Simulation summary

At the DFT-HSE06 level, RbNiPS4 (space group I4/mcm) shows a theoretical E_g^dir of 3.04 eV and a theoretical band gap including spin-orbit coupling of 2.88 eV.